According to HSE, monoclinic Sr2IrO5 [P21/c] has a volume of the unit cell of 873.6 Å³ and a number of atoms in the cell of 64.
According to r²SCAN+rVV10, orthorhombic Ag2SnSe3 [Cmc21] has a unit cell volume of 656.6 Å³, a number of formula units Z of 4 and a volume per atom of 27.36 Å³.
According to r²SCAN+U, monoclinic Ba2MnO3 [C2/c] has a unit cell volume of 856.3 Å³ and a number of formula units Z of 8.
At the r²SCAN level, hexagonal Mg2RuIn [P63/mmc] shows a unit-cell volume (8 atoms) of 154.5 Å³.